Calculated properties

At the r²SCAN+SOC level, SnAu2Cu3 (space group No. 5) shows a volume of the unit cell (Z = 2) of 183.1 Å³.

According to LC-ωPBE, InHg2AgTe2Se2 (space group No. 42) has a volume of the unit cell (32 atoms) of 962.9 Å³ and a volume per atom of 30.09 Å³.

According to r²SCAN+rVV10, CuNa2Cs3As2 (space group No. 194) has a volume of the unit cell of 543.8 Å³ and a number of formula units Z of 2.

According to SG4, InRhHf4 (space group No. 123) has a volume of the unit cell of 119.3 Å³ and a number of atoms in the cell of 6.